Computed values

## C5H11NO5S (space group P-1)
r²SCAN + SOC results
spin splitting of the valence band: 0.00 meV
valence-band spin-splitting coefficient α: 0.00 eV Å
CB spin splitting: 0.00 meV
spin-splitting coefficient α for conduction electrons: 0.00 eV Å

## TiSb2 (space group C2/m)
r2SCAN meta-GGA results
titanium 3d density of states at the Fermi energy per eV per titanium atom: 1.38
antimony 5s density of states at the Fermi energy per eV per antimony atom: 0.014
antimony 5p density of states at the Fermi energy per eV per antimony atom: 0.35

## ZrNbMoN3 (space group P-3m1)
r2SCAN meta-GGA results
a-axis lattice constant: 3.001 Å
lattice parameter c: 16.70 Å
volumetric mass density: 8.215 g/cc
average nearest-neighbor distance: 2.185 Å

## Cr3Si-type Nb3Rh(100), terminated by half a plane of Nb over Nb2Rh
r2SCAN meta-GGA results
surface energy per unit area: 2.68 J m⁻²

## Sc4ZrNi5(101) (space group P4/mmm), 9.2 Å film
DFT (PBEsol) results
average DOS within approximately ±0.2 eV of the Fermi level: 0.843 states/eV per atom

## CuSiBiS (space group R3m)
DFT (PBEsol) results
median optical transition energy: 2.855 eV

## CaZr2Ir2 (space group I4/mmm), +1.5% biaxial strain in the (001) plane
LAK results
average DOS within approximately ±0.2 eV of the Fermi level: 0.735 states/eV per atom
strain energy per atom: 4.825 meV/atom
avg. in-plane stress (+ = tension): 2.166 GPa

## Pd4Ni4Pt (space group I4/mmm)
DFT (PBEsol) results
polycrystalline Poisson's ratio ν (Hill average): 0.335
longitudinal wave velocity of the polycrystalline aggregate: 5.154 km/s
transverse acoustic velocity v_T in polycrystalline form: 2.567 km/s
Debye temperature Θ_D from the average sound velocity: 365.4 K

## SrCF (space group C2/m), point defect H_{i}
r²SCAN with HSE06 band edges results
charge-state transition level (+1/-1) referenced to the VBM: 3.29 eV
charge-state transition level (+1/-1) under the CBM: 1.72 eV

## BaCu2SiTe4 (space group Cc), temperature: 300
r²SCAN+rVV10 results
c-axis lattice thermal conductivity at 300 K from the Boltzmann transport equation with r2SCAN: 0.90 W/mK

## Hf(O2)(SO4) (space group Pnma)
r2SCAN meta-GGA results
atomic volume: 13.6 Å³/atom

## V2GaN (space group P63/mmc)
r2SCAN meta-GGA results
bare plasma frequency ω_pl: 2.77 eV
root mean square (RMS) electron velocity on the Fermi surface: 2.24 ×10⁵ m/s
interconnect figure of merit ρλ: 15.0 ×10⁻¹⁶ Ω m²
lowest plasma frequency ω_p: 1.94 eV
ω_p,max: 3.10 eV
best-axis ρλ: 12.3 ×10⁻¹⁶ Ω m²

## TeSbI (space group P2_1/m)
DFT-LDA results
highest Γ-point phonon frequency of the simulation cell: 177.3 cm⁻¹

## Rb2CaH4 (space group I4/mmm)
r2SCAN meta-GGA results
Fröhlich electron-phonon coupling parameter for holes: 5.24
polaronic binding energy of a hole: 470 meV
effective LO phonon energy ħω_LO: 83 meV

## BaAuSi (space group P6_3/mmc)
BLYP results
min. optical phonon freq. at Γ (imag. as negative): 45.28 cm⁻¹

## Zr2NiPdCu2In2(001) (space group P-4m2), terminated by half a plane of PdCu over ZrIn
r2SCAN meta-GGA results
shift of the outer Pd atoms toward the vacuum, relative to the slab midplane: -0.15 Å
shift of the outer Cu atoms toward the vacuum, relative to the slab midplane: -0.24 Å

## tungsten tetraboride(10-10) (space group P6_3/mmc), terminated by WB4 over WB4
r2SCAN meta-GGA results
mean in-plane tensile surface stress: 1.5 N/m

## Fe7C3 (space group Pnma)
DFT-LDA results
formation energy from the elements: 0.01 eV atom⁻¹

## Sc3Ag4(110) (space group I4/mmm), terminated by Sc3Ag4 over Sc3Ag4
r2SCAN meta-GGA results
electron work function: 3.93 eV

## La3GaO6 (space group Cmc21), Cr on Ga's site
r²SCAN with HSE06 band edges results
no. of unpaired e⁻ (charge +3): 0.00
no. of unpaired e⁻ (charge +2): 1
no. of unpaired e⁻ (charge +1): 2
no. of unpaired e⁻ (charge 0): 3
no. of unpaired e⁻ (charge -1): 4
no. of unpaired e⁻ (charge -2): 5

## BaCa2SbAs (space group P4mm)
r²SCAN+rVV10 results
calculated direct gap E_g^dir: 2.08 eV
calculated fundamental gap including spin–orbit effects: 1.82 eV

## ordered Hf0.5Zr0.5Bi2 (space group I422)
r²SCAN+rVV10 results
11 component of the elastic stiffness tensor in Voigt notation: 154 GPa
12 component of the elastic stiffness tensor in Voigt notation: 41.6 GPa
13 component of the elastic stiffness tensor in Voigt notation: 59.3 GPa
33 component of the elastic stiffness tensor in Voigt notation: 123 GPa
44 component of the elastic stiffness tensor in Voigt notation: 32.4 GPa
66 component of the elastic stiffness tensor in Voigt notation: 47.4 GPa

## ZrTiSnO6 (space group P4_2nm)
HSE06 hybrid DFT results
electronic dielectric constant: 4.65
optical refractive index: 2.16
birefringence: 0.128
reflectivity below the band gap: 0.134
electronic polarizability: 13.9 Å³ per formula unit

## BaSr2RhIn (space group P4/mmm)
r2SCAN meta-GGA results
11 component of the elastic stiffness tensor in Voigt notation: 64.1 GPa
12 component of the elastic stiffness tensor in Voigt notation: 9.1 GPa
13 component of the elastic stiffness tensor in Voigt notation: 12.2 GPa
33 component of the elastic stiffness tensor in Voigt notation: 80.3 GPa
44 component of the elastic stiffness tensor in Voigt notation: 10.6 GPa
66 component of the elastic stiffness tensor in Voigt notation: 11.2 GPa